Yb5CuSn3 (space group P6_3/mcm) by r²SCAN → formation energy -0.63 eV/atom
SmTlSe2 (space group R-3m) by GGA-PBEsol (remark: without LO-TO splitting) → highest-frequency Γ mode without LO–TO splitting 150 1/cm
Y4Ni3Ga (space group Pmm2) by r²SCAN → average Bader charge of Y 1.49 e, average Bader charge of Ni -1.51 e, average Bader charge of Ga -1.44 e
HoAl3C3 (space group P6_3/mmc) by r²SCAN → V/N 12.4 Å3/atom
AgNiSe2 (space group P6_3/mmc) by r²SCAN → ε_2^inter(0.5 eV) 23, ε_2^inter(0.75 eV) 9.8, ε_2^inter(1 eV) 15, ε_2^inter(1.25 eV) 17, ε_2^inter(1.5 eV) 10, ε_2^inter(2 eV) 11
SnMoO4 (space group P2_13) by r²SCAN → V/N 16.4 Å3/atom
RbK2AlAs2 (space group Ibam) by r²SCAN+rVV10 → formation energy -0.64 eV/atom
Ni3Ag3Sn2 (space group P-6m2) by SevenNet-l3i5 (machine-learned potential) → wavenumber of the lowest-lying optical phonon at the Brillouin zone centre (negative if imaginary) 53.28 1/cm
La2YPd4Ge3 (space group P-4m2) by r²SCAN → La-site V_zz 5.79 ×10²¹ V/m², η_Q(La) 0.01, La quadrupolar coupling magnitude 28.8 MHz, highest nuclear quadrupole resonance frequency of lanthanum 6.18 MHz, Y-site V_zz 10.4 ×10²¹ V/m², η_Q(Y) 0.00
MnInO3 (space group P6_3/mmc) by r²SCAN+U → bulk elastic modulus 189 GPa
Ca5MgIn4 (space group P4/mmm), (100) surface, ending in In (out of MgIn4) over 5 Ca and, on the other side, ending in MgIn3 (out of MgIn4) over 5 Ca by r²SCAN → average surface energy 0.90 J m-2, directionally averaged mean tensile surface stress f 0.3 N/m
ZrW2N4 (space group Pbcn), temperature: 300, mass of: N, mass: 31.0 by Boltzmann equation in r²SCAN, with N's mass set to 31 → average lattice thermal conductivity at room temperature (BTE, r2SCAN) with the atomic mass of one element changed 18.26 W/(m K), largest principal value of the r2SCAN BTE lattice thermal conductivity tensor at room temperature with the mass of one element artificially altered 25.73 W/(m K), smallest principal component of the lattice thermal conductivity tensor at room temperature from the Boltzmann transport equation with r²SCAN and a modified mass for one element 7.85 W/(m K), ratio of maximum to minimum directional lattice thermal conductivity at room temperature from the Boltzmann transport equation with r2SCAN and an altered atomic mass for one element 3.28, r2SCAN BTE isotope-pure κ_ph at room temperature, averaged over directions, with one element assigned a different mass 18.93 W/(m K), average phonon linewidth-to-frequency ratio at room temperature from the r2SCAN Boltzmann transport equation with the mass of one element modified 0.36 %